Computed values

With HSE06, we obtain for TiAg3 [P63/mmc] (-1% biaxial strain in the (0001) plane) a theoretical energy gap of 0.00 eV. Calculations on La8Ir3PdAu4 [R-3m] with r2SCAN yield a density of states at the Fermi energy including spin-orbit interaction of 0.55 per eV per atom.